First-principles data

Q: What does r²SCAN give for Cr4MnGa in C2/m?
A: The mean Cr Bader volume is 13.1 Å^3, the mean Mn Bader volume is 13.2 Å^3 and the mean Ga Bader volume is 15.7 Å^3.

Task: estimate the r2SCAN+rVV10 result for Sr2SnSe3 in C2/c, No. 15.
Answer: mean Sr Bader volume 19.4 Å^3, mean Sn Bader volume 25.4 Å^3 and mean Se Bader volume 37.9 Å^3